First-principles data

At the SevenNet-0 (machine-learned potential) level, Zn3Cd2Mg2O7 in R3m shows a unit cell volume (hexagonal axes) of 571.6 Å³ and a number of atoms in the cell of 42.

According to r2SCAN meta-GGA, B20 RhSi in P213 has a unit cell volume of 102.6 Å³ and a number of atoms in the cell of 8.

According to r2SCAN meta-GGA, rock-salt ZnS in Fm-3m has a unit cell volume of 129.8 Å³ and a number of atoms in the cell of 8.

At the DFT (PBEsol) level, Ni3AuO in Pm-3m shows a cell volume (Z = 1) of 55.43 Å³.

According to TM, Au2Si in Cmcm (remark: doubtful: it relaxed to a cell whose proportions differ from the given one's by over 8%) has a conventional cell volume (12 atoms) of 219.6 Å³.

At the DFT (PBE) level, HgNi2S2 in I4/mmm shows a unit cell volume (10 atoms) of 230.4 Å³ and a volume per atom of 23.04 Å³.

At the vdW-DF3-opt2 level, TaCaO2N in Pmc2_1 shows a unit cell volume of 244.8 Å³, a number of formula units Z of 4 and a volume per atom of 12.24 Å³.

According to r2SCAN meta-GGA, Cu2MgS3 in Cc has a unit-cell volume (24 atoms) of 456.7 Å³.

At the r2SCAN meta-GGA level, Co3CaC in Pm-3m shows a volume of the conventional unit cell (Z = 1) of 60.15 Å³.

At the r2SCAN meta-GGA level, Be32Se31I in P-43m shows a unit cell volume of 1114 Å³ and a number of atoms in the cell of 64.

At the r²SCAN+rVV10 level, PdRbPS4 in I4/mcm shows a unit cell volume of 802.8 Å³ and a number of atoms in the cell of 28.

According to r²SCAN+U, NiTl3O6 in Cmc2_1 has a conventional cell volume of 536.8 Å³, a number of formula units Z of 4 and a volume per atom of 13.42 Å³.

At the PET-OMat-S (machine-learned potential) level, GaHg2AgTe4 in I-42m shows a cell volume of 548.3 Å³ and a number of atoms in the cell of 16.

According to AM05, marcasite-type RuP2 in Pnnm has a cell volume V of 85.19 Å³ and a number of atoms in the cell of 6.

At the MACE-MPA-0 (machine-learned potential) level, hcp V in P6_3/mmc shows a cell volume (2 atoms) of 27.28 Å³ and a volume per atom of 13.64 Å³.

At the r2SCAN meta-GGA level, Co2Fe in P-3m1 shows a cell volume of 33.69 Å³, a number of atoms in the cell of 3 and a volume per atom of 11.23 Å³.

At the DFT-LDA level, Zr2Si in P4/nmm shows a volume of the unit cell (6 atoms) of 111.6 Å³ and a volume per atom of 18.59 Å³.

At the DFT-LDA level, Ni5Al3 in Cmmm shows a volume of the conventional unit cell (16 atoms) of 175.2 Å³ and a volume per atom of 10.95 Å³.

According to SevenNet-l3i5 (machine-learned potential), Ni2PdSi4 in R-3m has a volume of the conventional unit cell (hexagonal axes) of 290.7 Å³ and a number of atoms in the cell of 21.

At the B3LYP level, Mg8SeTe7 in Pmm2 shows a cell volume V of 538.8 Å³ and a number of formula units Z of 1.

At the SevenNet-l3i5 (machine-learned potential) level, ZrHf4CN4 in R3m shows a unit cell volume (hexagonal axes) of 359.5 Å³ and a number of atoms in the cell of 30.

At the r²SCAN+U level, ScCo3Ca6O12 in C2 shows a volume of the conventional unit cell of 499.4 Å³, a number of formula units Z of 2 and a volume per atom of 11.35 Å³.

At the r2SCAN meta-GGA level, PdHf2Cr in Fm-3m shows a volume of the conventional unit cell (16 atoms) of 271.1 Å³ and a volume per atom of 16.94 Å³.

According to DFT (PBEsol), Sc6Bi2SbSe3 in C2/m has a unit cell volume of 538.4 Å³ and a number of formula units Z of 2.